| Formula | Space group | Theory | Result |
|---|---|---|---|
| CsZn2PuBr8 | R-3 | r2SCAN+rVV10 | volume of the unit cell (hexagonal axes, Z = 3) 1166 Å³ |
| cubic LiAuCuAl | F$\bar{4}$3m | PET-OMat-S (machine-learned potential) | volume of the unit cell 226.2 Å³; number of formula units Z 4 |